Simulation summary

formula  symmetry  theory  result
C₇Sn  Cm  r²SCAN  unit cell volume (Z = 2) 167.3 Å³
Na₂BiCuF₈  P-1  r²SCAN  unit cell volume 169.6 Å³; number of formula units Z 1; volume per atom 14.13 Å³
Ti₃MoSi₂  Cmmm  SevenNet-l3i5 (machine-learned potential)  unit cell volume (12 atoms) 181.1 Å³
LaGaTe₃  P3m1  PET-MAD-S 1.6+D3(BJ) (machine-learned potential)  unit cell volume 177.8 Å³; number of atoms in the cell 5